Computed values

According to r2SCAN with spin–orbit coupling, FeCo3 [P4/nmm] has a magnetocrystalline anisotropy energy of -0.029 meV per magnetic atom and a spin magnetization of 2.22 T.